According to r²SCAN, Sr2Y2Fe4O11 (space group Pm) has a theoretical density of 5.41 g cm⁻³, an energy relative to competing phases of 49 meV per atom and a cohesion energy of 5.81 eV atom⁻¹. According to r²SCAN, rutile-type IrO2 has a theoretical density of 11.70 g cm⁻³, an energy relative to competing phases of -249 meV per atom, a cohesion energy of 5.22 eV atom⁻¹ and a density of states at the Fermi energy of 0.47 per eV per atom. Experimentally, it has a density of 11.7 g/cm³ and a cohesive energy of 4.6736 eV per atom (tetragonal, 0 K). According to r²SCAN, the sodium manganese oxide NaMn3O6 (space group P1, triclinic) has a theoretical density of 4.34 g cm⁻³ and a cohesion energy of 4.81 eV atom⁻¹. At the r²SCAN level, intermetallic YRh2Zn3 (space group Cmmm, orthorhombic) shows a theoretical density of 8.29 g cm⁻³, a cohesion energy of 3.81 eV atom⁻¹ and a density of states at the Fermi energy of 0.418 per eV per atom. At the r²SCAN level, the dysprosium gold cadmium germanide Dy2AuCd2Ge3 (space group P6_3/mmc, hexagonal) shows a theoretical density of 9.01 g cm⁻³ and a density of states at the Fermi energy of 0.24 per eV per atom. According to r2SCAN+U, the manganese iron oxide MnFeO3 (space group P-1, triclinic) has a theoretical density of 5.17 g cm⁻³ and an energy relative to competing phases of 24 meV per atom. Experiment gives MnFeO3 (bixbyite, Ia-3) a density of 5.032 g/cm³ (X-ray). At the HSE level, Lu3CN (space group C2/m, monoclinic) shows a theoretical density of 10.37 g cm⁻³ and an energy relative to competing phases of 36 meV per atom. According to GGA-PBE, intermetallic KBi2 (space group P6_3/mmc, hexagonal) has a theoretical density of 6.84 g cm⁻³, an energy relative to competing phases of 30 meV per atom, a cohesion energy of 2.26 eV atom⁻¹ and a density of states at the Fermi energy of 0.51 per eV per atom. According to LDA, RbNaHfF6 (space group P-1) has a theoretical density of 5.54 g cm⁻³. At the r2SCAN+rVV10 level, Lu3ScS2Cl4 (space group P3m1) shows a theoretical density of 5.92 g cm⁻³, an energy relative to competing phases of 18 meV per atom, a cohesion energy of 5.18 eV atom⁻¹ and a density of states at the Fermi energy of 0.34 per eV per atom. According to r²SCAN, Lu2Co3Ir (space group P63/mmc) has a theoretical density of 12.94 g cm⁻³, an energy relative to competing phases of 22 meV per atom, a cohesion energy of 5.43 eV atom⁻¹ and a density of states at the Fermi energy of 0.50 per eV per atom. According to r2SCAN+rVV10, the lutetium bismuth oxide LuBiO4 (space group I-4m2, tetragonal) has a theoretical density of 7.93 g cm⁻³, an energy relative to competing phases of 100 meV per atom and a cohesion energy of 5.25 eV atom⁻¹. At the r2SCAN+rVV10 level, the lanthanum iridium silicide LaIrSi2 (space group Cmcm, orthorhombic) shows a theoretical density of 8.33 g cm⁻³, an energy relative to competing phases of -2 meV per atom, a cohesion energy of 6.38 eV atom⁻¹ and a density of states at the Fermi energy of 0.46 per eV per atom. At the r²SCAN level, the lithium nickel hydride Li2NiH6 (space group Fm-3m, cubic) shows a theoretical density of 2.02 g cm⁻³, an energy relative to competing phases of 4 meV per atom and a cohesion energy of 2.68 eV atom⁻¹. According to r²SCAN, MgAs2O6 (space group P-31m) has a theoretical density of 5.01 g cm⁻³, an energy relative to competing phases of -49 meV per atom and a cohesion energy of 4.49 eV atom⁻¹. At the r²SCAN level, K2CaSiO4 (space group I-4, tetragonal) shows a theoretical density of 2.65 g cm⁻³ and a cohesion energy of 5.15 eV atom⁻¹.